Calculated properties

## antifluorite lithium selenide, at 2 GPa
DFT (PBEsol) results
lowest zone-center optical phonon frequency (negative if imaginary): 315.5 cm-1
Tr(κ$_L$)/3 at 300 K: 16.07 W m⁻¹ K⁻¹
Tr(κ$_L$)/3 at 300 K with zero isotopic mass variance: 18.28 W m⁻¹ K⁻¹

## YbOBr (P4/nmm)
DFT (r2SCAN) results
mass density: 7.29 g/cc
energy above the convex hull of competing phases: 9 meV per atom
cohesion energy: 4.89 eV atom⁻¹
expt.: density 7.504 g/cm³

## CsYCdSe$_3$ (Cmcm)
r2SCAN, of the electrons alone, at long wavelengths results
double refraction: 0.319
refractive index: 2.256

## RuCuAl (I4mm), on the lattice of NiCuAl
DFT (PBEsol) results
lowest zone-center optical phonon frequency (negative if imaginary): 227.8 cm-1